zircon ErVO4 / DFT (r2SCAN) / unit cell volume 310.6 Å³ / number of formula units Z 4 / volume per atom 12.94 Å³
Sb2S5 (C2/c) / DFT (r2SCAN) / unit cell volume 709.3 Å³ / number of formula units Z 4 / volume per atom 25.33 Å³
CaNb(PO4)2 (C2/m, monoclinic) / DFT (r2SCAN) / unit cell volume (24 atoms) 308.9 Å³ / volume per atom 12.87 Å³
SnS2 (Pa-3, cubic) / DFT (LDA) / unit cell volume 244.3 Å³ / number of atoms in the cell 12
Y2InSi (P21/m, monoclinic) / DFT (r2SCAN) / unit cell volume 200.4 Å³ / number of formula units Z 2
Cs2Ag2SiGeO6 (C2) / DFT (r2SCAN) / unit cell volume (24 atoms) 428.4 Å³
Ca3(AsO4)2 (R-3m, rhombohedral) / r2SCAN+rVV10 / unit cell volume (hexagonal axes) 483.2 Å³ / number of formula units Z 3
Ag3CuF8 (C222, orthorhombic) / DFT (r2SCAN) / unit cell volume 379.9 Å³ / number of atoms in the cell 24
In2AlAs3 (I-4m2, tetragonal) / PET-OMat-S (machine-learned potential) / unit cell volume 329.1 Å³ / number of atoms in the cell 12
Li2InBS4 (I-4) / hybrid DFT (HSE06) / unit cell volume 299.4 Å³ / number of atoms in the cell 16 / volume per atom 18.71 Å³
BaSrZr2O6 (Pmm2, orthorhombic) / MACE-MPA-0 (machine-learned potential) / unit cell volume 151.4 Å³ / number of atoms in the cell 10
HfZrSi2O8 (I-4, tetragonal) / DFT-PBE / unit cell volume 240.4 Å³ / number of atoms in the cell 24 / volume per atom 10.02 Å³
InGa3Al3N7 (Cm, monoclinic) / DFT (r2SCAN) / unit cell volume 321.8 Å³ / number of atoms in the cell 28 / volume per atom 11.49 Å³
rock-salt VO (Fm-3m, cubic) / PET-MAD-S 1.6 (machine-learned potential) / unit cell volume (Z = 4) 72.19 Å³ / volume per atom 9.023 Å³
CaSbS3 (R-3, rhombohedral) / r2SCAN+D3(BJ) / unit cell volume (hexagonal axes, 30 atoms) 791.4 Å³ / volume per atom 26.38 Å³
Gd2O3 (P-4m2, tetragonal) / DFT-PBEsol / unit cell volume (5 atoms) 79.47 Å³
Zr2CB (Pmma, orthorhombic) / rSCAN / unit cell volume (Z = 2) 110.6 Å³
AlB2-type TaB2 (P6/mmm, hexagonal) / PET-MAD-S 1.6 (machine-learned potential) / unit cell volume 27.36 Å³ / number of formula units Z 1
Cd4Hg2SeS5 (P3m1, trigonal) / DFT-PBE / unit cell volume 326.2 Å³ / number of atoms in the cell 12 / volume per atom 27.18 Å³
CoPd3 (I4/mmm, tetragonal) / MACE-MPA-0 (machine-learned potential) / unit cell volume (Z = 2) 116.3 Å³
C2HgN2Se2 (Cmce) / rev-vdW-DF2 / unit cell volume 608.7 Å³ / number of formula units Z 4 / volume per atom 21.74 Å³
HfTaNbAu (I4/mmm) / PET-OMat-S (machine-learned potential) / unit cell volume (16 atoms) 301.8 Å³
Sc4CS3 (I4/mmm, tetragonal) / DFT (r2SCAN) / unit cell volume 265.9 Å³ / number of atoms in the cell 16
Ti10Ge3As3 (P-62m, hexagonal) / r2SCAN+rVV10 / unit cell volume (16 atoms) 252.3 Å³
K2HfCl8 (C2/m) / r2SCAN+rVV10 / unit cell volume 692.3 Å³ / number of formula units Z 2
CdGaSbTe (R3m, rhombohedral) / SevenNet-0 (machine-learned potential) / unit cell volume (hexagonal axes) 401.0 Å³ / number of atoms in the cell 12
half-Heusler TiPdGe / DFT (LDA) / unit cell volume (12 atoms) 198.3 Å³
TiTaNbMo3 (Cmm2, orthorhombic) / HSE03 / unit cell volume (Z = 2) 195.0 Å³ / volume per atom 16.25 Å³
Li2RhAl (Fm-3m, cubic) / DFT (r2SCAN) / unit cell volume (Z = 4) 202.4 Å³
HfFe5 (F-43m, cubic) / DFT-PBEsol / unit cell volume 299.2 Å³ / number of atoms in the cell 24
Na2Nb2SeS5 (Cm, monoclinic) / SevenNet-0 (machine-learned potential) / unit cell volume 406.8 Å³ / number of formula units Z 2
Sr3PbSeS3 (P4/mmm, tetragonal) / r2SCAN+rVV10 / unit cell volume (Z = 1) 221.8 Å³